Simulation summary

LiSrSb (P4/nmm) | GAM | θD from elastic constants 244.3 K
orthorhombic Ga₂In₃AsSb₄ (Imm2, #44) | PET-MAD-S 1.6 (machine-learned potential) | θD from elastic constants 220.7 K